First-principles data

* Ti2V3Cr (space group R-3m): DFT-r2SCAN interband ε2 (0.5 eV) 72, interband ε2 (0.75 eV) 49, interband ε2 (1 eV) 35, interband ε2 (1.25 eV) 35, interband ε2 (1.5 eV) 36, interband ε2 (2 eV) 34
* Co2NbTi5Zr2 (space group P4/mbm, tetragonal): DFT-r2SCAN interband ε2 (3 eV) 20, interband ε2 (5 eV) 8.3
* PtTi3N (space group Pm-3m, cubic): DFT-r2SCAN interband ε2 (0.5 eV) 18, interband ε2 (0.75 eV) 33, interband ε2 (1 eV) 32, interband ε2 (1.25 eV) 29, interband ε2 (1.5 eV) 23, interband ε2 (2 eV) 27
* Au3Y8Te4Se (space group R-3m, rhombohedral): r2SCAN+rVV10 interband ε2 (3 eV) 7.0, interband ε2 (5 eV) 6.5
* CoFeLa2 (space group R3m, rhombohedral): r2SCAN+rVV10 interband ε2 (0.5 eV) 41, interband ε2 (0.75 eV) 34, interband ε2 (1 eV) 34, interband ε2 (1.25 eV) 27, interband ε2 (1.5 eV) 20, interband ε2 (2 eV) 24
* Ga8Pd4Ca (space group I4/mmm, tetragonal): DFT-r2SCAN interband ε2 (0.5 eV) 74, interband ε2 (0.75 eV) 55, interband ε2 (1 eV) 41, interband ε2 (1.25 eV) 31, interband ε2 (1.5 eV) 28, interband ε2 (2 eV) 24
* Zn5Ni (space group P-62m, hexagonal): DFT-r2SCAN interband ε2 (0.5 eV) 67, interband ε2 (0.75 eV) 34, interband ε2 (1 eV) 25, interband ε2 (1.25 eV) 17, interband ε2 (1.5 eV) 12, interband ε2 (2 eV) 14
* Al3Ga2Zn3 (space group Cmcm, orthorhombic): DFT-r2SCAN interband ε2 (0.5 eV) 206, interband ε2 (0.75 eV) 121, interband ε2 (1 eV) 64, interband ε2 (1.25 eV) 44, interband ε2 (1.5 eV) 34, interband ε2 (2 eV) 36
* Mg6Cu16Si7 (space group Fm-3m): DFT-r2SCAN interband ε2 (3 eV) 19, interband ε2 (5 eV) 5.4
* In2Sr3 (space group C2/c, monoclinic): DFT-r2SCAN interband ε2 (0.5 eV) 34, interband ε2 (0.75 eV) 28, interband ε2 (1 eV) 28, interband ε2 (1.25 eV) 35, interband ε2 (1.5 eV) 21, interband ε2 (2 eV) 10
* Hg4ZnTe5 (space group R3m): r2SCAN+rVV10 interband ε2 (3 eV) 7.9, interband ε2 (5 eV) 8.3
* SnHfPt2 (space group Cmcm, orthorhombic): DFT-r2SCAN interband ε2 (0.5 eV) 41, interband ε2 (0.75 eV) 21, interband ε2 (1 eV) 23, interband ε2 (1.25 eV) 27, interband ε2 (1.5 eV) 24, interband ε2 (2 eV) 21
* Cu2Pd9Mg (space group P4/mmm, tetragonal): DFT-r2SCAN interband ε2 (0.5 eV) 94, interband ε2 (0.75 eV) 53, interband ε2 (1 eV) 33, interband ε2 (1.25 eV) 26, interband ε2 (1.5 eV) 23, interband ε2 (2 eV) 17
* IrMo2Ti8 (space group C2/m, monoclinic): DFT-r2SCAN interband ε2 (0.5 eV) 92, interband ε2 (0.75 eV) 57, interband ε2 (1 eV) 40, interband ε2 (1.25 eV) 34, interband ε2 (1.5 eV) 33, interband ε2 (2 eV) 24
* Pt5Si (space group C2/m, monoclinic): DFT-r2SCAN interband ε2 (0.5 eV) 106, interband ε2 (0.75 eV) 77, interband ε2 (1 eV) 56, interband ε2 (1.25 eV) 37, interband ε2 (1.5 eV) 32, interband ε2 (2 eV) 23
* Pt4Y3Ge4 (space group Immm, orthorhombic): DFT-r2SCAN interband ε2 (0.5 eV) 18, interband ε2 (0.75 eV) 17, interband ε2 (1 eV) 14, interband ε2 (1.25 eV) 12, interband ε2 (1.5 eV) 14, interband ε2 (2 eV) 20
* InZn11 (space group I41/amd, tetragonal): DFT-r2SCAN interband ε2 (0.5 eV) 154, interband ε2 (0.75 eV) 118, interband ε2 (1 eV) 93, interband ε2 (1.25 eV) 74, interband ε2 (1.5 eV) 68, interband ε2 (2 eV) 34
* Mn2EuO5 (space group Pbam, orthorhombic): r2SCAN+U interband ε2 (0.5 eV) 2.4, interband ε2 (0.75 eV) 2.2, interband ε2 (1 eV) 1.7, interband ε2 (1.25 eV) 1.1, interband ε2 (1.5 eV) 0.89, interband ε2 (2 eV) 1.9
* Ga6In (space group P4/nbm, tetragonal): DFT-r2SCAN interband ε2 (3 eV) 9.2, interband ε2 (5 eV) 1.9
* Sn3Pd12Ti (space group P4/mmm, tetragonal): DFT-r2SCAN interband ε2 (3 eV) 15, interband ε2 (5 eV) 5.8
* BiIn2Pd6 (space group P-62m, hexagonal): DFT-r2SCAN interband ε2 (0.5 eV) 60, interband ε2 (0.75 eV) 61, interband ε2 (1 eV) 36, interband ε2 (1.25 eV) 21, interband ε2 (1.5 eV) 18, interband ε2 (2 eV) 18
* Nb5W4Mo (space group P4/mmm): DFT-r2SCAN interband ε2 (3 eV) 21, interband ε2 (5 eV) 23
* SnLa6P2Se3 (space group C2/m, monoclinic): r2SCAN+rVV10 interband ε2 (3 eV) 7.1, interband ε2 (5 eV) 7.4
* Mg2Zn2In3 (space group Cmmm): DFT-r2SCAN interband ε2 (3 eV) 8.0, interband ε2 (5 eV) 1.4